DFT results

Task: estimate the HSE06, as a correction to r2SCAN+rVV10 result for the Cd4(OH)S3Br(001) surface [P2_1/m].
Answer: surface ionisation energy by HSE06 at the most stable face 7.47 eV and surface electron affinity by HSE06 5.08 eV

Task: estimate the HSE06, as a correction to r2SCAN+rVV10 result for the SrSnO2(001) surface [Pmmn].
Answer: surface ionisation energy by HSE06 at the most stable face 5.74 eV and surface electron affinity by HSE06 3.94 eV